TM predicts that AsPd₂Te₃ in P3̄m1, trigonal has a unit cell volume (12 atoms) of 269.8 Å³.
GGA-PBEsol gives NbSi₃V₄ in I4/mcm, tetragonal a conventional cell volume (32 atoms) of 430.5 Å³.
r2SCAN+rVV10 gives Br₄CrLi in P2/c, monoclinic a unit cell volume of 297.8 Å³ and a number of atoms in the cell of 12.
optB86b-vdW gives potassium cyanamide in C2/m, monoclinic a volume of the conventional unit cell of 177.3 Å³, a number of formula units Z of 2 and a volume per atom of 17.73 Å³.
LDA predicts that Ba₂Fe₃LaO₉ in P3̄m1, trigonal has a volume of the unit cell of 168.5 Å³ and a number of atoms in the cell of 15.
r²SCAN gives SrMnGa2Ge in P4/mmm a unit cell volume of 105.1 Å³, a number of formula units Z of 1 and a volume per atom of 21.02 Å³.
r2SCAN+SOC gives lithium hexafluorotantalate in Fm3̄m, cubic a unit-cell volume of 478.7 Å³ and a number of formula units Z of 4.
GGA-PBEsol gives CSi₅ in Imm2, orthorhombic a conventional cell volume (Z = 2) of 195.1 Å³.
r²SCAN gives B₄HTi₃ in R3̄m, rhombohedral a unit cell volume (hexagonal axes, 24 atoms) of 210.2 Å³ and a volume per atom of 8.760 Å³.
r2SCAN+D3(BJ) gives GaInSe₂ in P3m1, trigonal a volume of the unit cell of 215.5 Å³ and a number of formula units Z of 2.
r²SCAN predicts that ordered In₀.₅Al₁.₅O₃ in Pbcn, orthorhombic has a cell volume V of 408.0 Å³ and a number of atoms in the cell of 40.
GGA-PBEsol gives As₃BIn₃Sb in Amm2, orthorhombic a cell volume V (Z = 2) of 407.4 Å³.